Calculated properties

## Pb3Zr2O7 [No. 139]
PBEsol results
cell volume (Z = 2): 358.1 Å³

## ZrIn3 [No. 221]
PET-MAD-S 1.6 (machine-learned potential) results
cell volume: 89.56 Å³
number of formula units Z: 1
volume per atom: 22.39 Å³

## SrBi2O6 [No. 162]
r2SCAN0 results
cell volume (9 atoms): 140.5 Å³
volume per atom: 15.61 Å³

## GaAl4As5 [No. 44]
GFN1-xTB (tight binding) results
cell volume: 442.7 Å³
number of formula units Z: 2

## Cd2MnI6 [No. 162]
r2SCAN+rVV10 results
cell volume (Z = 1): 316.1 Å³
volume per atom: 35.12 Å³

## Cu3POSe3 [No. 8]
HSE06 results
cell volume: 309.6 Å³
number of atoms in the cell: 16

## K2Na4Sr12O15 [P-3m1]
r2SCAN+rVV10 results
cell volume: 556.4 Å³
number of atoms in the cell: 33
volume per atom: 16.86 Å³

## wurtzite CdS [P63mc]
PBEsol results
cell volume: 99.48 Å³
number of formula units Z: 2

## CaMnCuP2 [No. 156]
r2SCAN+rVV10 results
cell volume: 89.45 Å³
number of formula units Z: 1

## Cs5AuO2Te [No. 123]
PET-OMat-S (machine-learned potential) results
cell volume: 365.3 Å³
number of atoms in the cell: 9
volume per atom: 40.59 Å³

## Ti2AuAg [No. 139]
MACE-MPA-0 (machine-learned potential) results
cell volume: 136.5 Å³
number of atoms in the cell: 8

## LiVO3 [Cc]
r²SCAN results
cell volume: 304.0 Å³
number of atoms in the cell: 20

## NaNCO [No. 160]
SevenNet-0 (machine-learned potential) results
cell volume (hexagonal axes): 176.8 Å³
number of atoms in the cell: 12

## Y4Au3Cd [No. 123]
vdW-DF3-opt1 results
cell volume (Z = 1): 185.1 Å³

## zircon-type LuPO4 [No. 141]
r²SCAN results
cell volume: 275.0 Å³
number of formula units Z: 4
volume per atom: 11.46 Å³

## Na2ZnF4 [No. 55]
r²SCAN results
cell volume (14 atoms): 167.0 Å³
volume per atom: 11.93 Å³

## ScSbSe3 [No. 15]
r2SCAN+rVV10 results
cell volume: 1096 Å³
number of atoms in the cell: 40

## Ge2S4F [No. 15]
r2SCAN+rVV10 results
cell volume (Z = 8): 1433 Å³
volume per atom: 25.59 Å³

## HfTiBiP [No. 164]
r²SCAN results
cell volume (8 atoms): 160.2 Å³
volume per atom: 20.03 Å³

## PbSiCSn [No. 25]
r²SCAN results
cell volume (8 atoms): 172.9 Å³

## ZrSi3O8 [No. 21]
PBE results
cell volume: 245.2 Å³
number of atoms in the cell: 24

## Pb5Hg3S4Se4 [R3m]
PBE results
cell volume (hexagonal axes): 1644 Å³
number of formula units Z: 3

## CdGeIrO6 [P-31c]
r²SCAN results
cell volume (Z = 2): 212.2 Å³
volume per atom: 11.79 Å³

## CdZnSeTe [No. 160]
PET-OMAD-S (machine-learned potential) results
cell volume (hexagonal axes): 336.4 Å³
number of formula units Z: 3

## AgCuSe [No. 194]
LDA results
cell volume (Z = 2): 98.66 Å³

## Ca5Cu2Au [I4/mcm]
r²SCAN results
cell volume (Z = 4): 859.2 Å³

## LaTiTaO6 [C2/c]
PBE results
cell volume (Z = 4): 498.2 Å³
volume per atom: 13.84 Å³

## Hf3Pt2Au [No. 123]
r²SCAN results
remark: doubtful
cell volume: 111.5 Å³
number of formula units Z: 1

## MnNbZn6 [No. 123]
SevenNet-l3i5 (machine-learned potential) results
cell volume (Z = 1): 118.0 Å³

## Cd5(BO3)3F [Cm]
r²SCAN results
cell volume (Z = 2): 432.4 Å³

## Li11Ni5Ge4O17F3 [No. 2]
r²SCAN results
cell volume (Z = 1): 338.8 Å³

## CaO [P63/mmc]
r²SCAN results
cell volume (4 atoms): 65.44 Å³